{"compound": "ScAl3C3(10-12)/BP(110) heterointerface", "method": "r2SCAN+rVV10 with HSE06 band edges", "valence band lineup (film measured from the substrate) [eV]": 0.04, "conduction band lineup (film measured from the substrate) [eV]": -1.18}
{"compound": "Pa-3 ZnSe2(110) on Fm-3m HfO2(110)", "method": "r2SCAN+rVV10 with HSE06 band edges", "valence band lineup (film measured from the substrate) [eV]": 2.79, "conduction band lineup (film measured from the substrate) [eV]": -0.985}
{"compound": "PbSe(100)/BeO(10-10) heterointerface", "method": "r2SCAN+rVV10 with HSE06 band edges", "valence band lineup (film measured from the substrate) [eV]": 3.77, "conduction band lineup (film measured from the substrate) [eV]": -5.52}
{"compound": "KLaO2(0001)/t-HfO2(101) heterointerface", "method": "r2SCAN+rVV10 with HSE06 band edges", "valence band lineup (film measured from the substrate) [eV]": 5.21, "conduction band lineup (film measured from the substrate) [eV]": 4.03}